Compound & Symmetry & Functional & Result \\
\hline
Fe-Pd-Pt compound FePd2Pt & #123 & DFT-r2SCAN & free-carrier plasma energy without interband screening 6.70 eV; minimum principal-axis bare plasma energy ħω_p,min 4.64 eV; lowest plasmon excitation energy 23.58 eV; plasmonic quality factor −ε1/ε2 at 633 nm 0.58; fraction of incident sunlight absorbed by an opaque specimen 28 %; fraction of daylight transmitted by a 10-nm-thick film 18 % \\
Ag8Zn2Al & C2/m & DFT-r2SCAN & free-carrier plasma energy without interband screening 7.92 eV; minimum principal-axis bare plasma energy ħω_p,min 7.34 eV; plasmonic quality factor −ε1/ε2 at 633 nm 3.9; fraction of incident sunlight absorbed by an opaque specimen 16 %; fraction of daylight transmitted by a 10-nm-thick film 46 %; width of the energy range where the principal components of Re ε differ in sign 0.00 eV \\
Ca-Au-Sn compound Ca4AuSn3 & #25 & DFT-r2SCAN & free-carrier plasma energy without interband screening 2.64 eV; minimum principal-axis bare plasma energy ħω_p,min 1.41 eV; lowest plasmon excitation energy 11.47 eV; fraction of incident sunlight absorbed by an opaque specimen 54 %; fraction of daylight transmitted by a 10-nm-thick film 32 %; width of the energy range where the principal components of Re ε differ in sign 0.00 eV \\
Zr4AgZn5 & P4/mmm & DFT-r2SCAN & free-carrier plasma energy without interband screening 2.55 eV; minimum principal-axis bare plasma energy ħω_p,min 1.57 eV; lowest plasmon excitation energy 14.56 eV; fraction of incident sunlight absorbed by an opaque specimen 42 %; fraction of daylight transmitted by a 10-nm-thick film 20 %; width of the energy range where the principal components of Re ε differ in sign 0.00 eV \\
iron nickel boride Fe2NiB2 & #127 & DFT-r2SCAN & free-carrier plasma energy without interband screening 4.38 eV; minimum principal-axis bare plasma energy ħω_p,min 4.01 eV; lowest plasmon excitation energy 23.41 eV; fraction of incident sunlight absorbed by an opaque specimen 42 %; fraction of daylight transmitted by a 10-nm-thick film 22 %; width of the energy range where the principal components of Re ε differ in sign 0.00 eV \\
Ba1 Ge1 Pd1 Si2 & #107 & DFT-r2SCAN & free-carrier plasma energy without interband screening 4.90 eV; minimum principal-axis bare plasma energy ħω_p,min 3.52 eV; lowest plasmon excitation energy 12.60 eV; fraction of incident sunlight absorbed by an opaque specimen 42 %; fraction of daylight transmitted by a 10-nm-thick film 29 %; width of the energy range where the principal components of Re ε differ in sign 0.00 eV \\
Dy5Tl3 & I4/mcm & DFT-r2SCAN & free-carrier plasma energy without interband screening 1.38 eV; lowest plasmon excitation energy 11.77 eV; plasmonic quality factor −ε1/ε2 at 633 nm 0.30; fraction of incident sunlight absorbed by an opaque specimen 47 %; fraction of daylight transmitted by a 10-nm-thick film 44 %; width of the energy range where the principal components of Re ε differ in sign 0.00 eV \\
Pd-Zn compound Pd4Zn3 & #148 & DFT-r2SCAN & free-carrier plasma energy without interband screening 4.98 eV; minimum principal-axis bare plasma energy ħω_p,min 4.36 eV; plasmonic quality factor −ε1/ε2 at 633 nm 0.43; fraction of incident sunlight absorbed by an opaque specimen 35 %; fraction of daylight transmitted by a 10-nm-thick film 31 %; width of the energy range where the principal components of Re ε differ in sign 0.00 eV \\
ordered Sr0.5Ca1.5Pd & #12 & r2SCAN+rVV10 & free-carrier plasma energy without interband screening 2.87 eV; minimum principal-axis bare plasma energy ħω_p,min 2.72 eV; lowest plasmon excitation energy 8.52 eV; plasmonic quality factor −ε1/ε2 at 633 nm 0.93; fraction of incident sunlight absorbed by an opaque specimen 37 %; fraction of daylight transmitted by a 10-nm-thick film 55 % \\
Sr-Ni-Rh compound SrNi2Rh & #166 & DFT-r2SCAN & free-carrier plasma energy without interband screening 3.18 eV; minimum principal-axis bare plasma energy ħω_p,min 1.50 eV; lowest plasmon excitation energy 7.37 eV; plasmonic quality factor −ε1/ε2 at 633 nm 0.44; fraction of incident sunlight absorbed by an opaque specimen 42 % \\
Ca-La-Mg-Ag compound CaLaMgAg & #216 & DFT-r2SCAN & free-carrier plasma energy without interband screening 3.22 eV; lowest plasmon excitation energy 10.11 eV; plasmonic quality factor −ε1/ε2 at 633 nm 0.29; fraction of incident sunlight absorbed by an opaque specimen 42 %; fraction of daylight transmitted by a 10-nm-thick film 38 %; mean imaginary part of the interband dielectric function from 800 to 2500 nm 26 \\
strontium rhodium iridium germanide SrRhIrGe2 & #129 & DFT-r2SCAN & free-carrier plasma energy without interband screening 3.71 eV; minimum principal-axis bare plasma energy ħω_p,min 1.95 eV; lowest plasmon excitation energy 14.50 eV; plasmonic quality factor −ε1/ε2 at 633 nm 0.48; fraction of incident sunlight absorbed by an opaque specimen 39 %; fraction of daylight transmitted by a 10-nm-thick film 32 % \\
platinum aluminum boride PtAl4B & #141 & DFT-r2SCAN & free-carrier plasma energy without interband screening 4.76 eV; minimum principal-axis bare plasma energy ħω_p,min 4.52 eV; lowest plasmon excitation energy 18.47 eV; fraction of incident sunlight absorbed by an opaque specimen 50 %; fraction of daylight transmitted by a 10-nm-thick film 32 %; width of the energy range where the principal components of Re ε differ in sign 0.00 eV \\
lanthanum nickel palladium antimonide La2Ni4PdSb3 & #115 & DFT-r2SCAN & free-carrier plasma energy without interband screening 3.05 eV; minimum principal-axis bare plasma energy ħω_p,min 1.80 eV; lowest plasmon excitation energy 13.72 eV; fraction of incident sunlight absorbed by an opaque specimen 48 %; fraction of daylight transmitted by a 10-nm-thick film 32 %; width of the energy range where the principal components of Re ε differ in sign 0.00 eV \\
WRh3Pt & P-1 & DFT-r2SCAN & free-carrier plasma energy without interband screening 4.12 eV; minimum principal-axis bare plasma energy ħω_p,min 3.59 eV; plasmonic quality factor −ε1/ε2 at 633 nm 0.27; fraction of incident sunlight absorbed by an opaque specimen 28 %; fraction of daylight transmitted by a 10-nm-thick film 9 %; width of the energy range where the principal components of Re ε differ in sign 0.00 eV \\
Sc-Ru-Rh-Ga compound Sc3RuRh2Ga3 & #189 & DFT-r2SCAN & free-carrier plasma energy without interband screening 3.47 eV; minimum principal-axis bare plasma energy ħω_p,min 3.19 eV; lowest plasmon excitation energy 14.39 eV; fraction of incident sunlight absorbed by an opaque specimen 45 %; fraction of daylight transmitted by a 10-nm-thick film 27 %; width of the energy range where the principal components of Re ε differ in sign 0.00 eV \\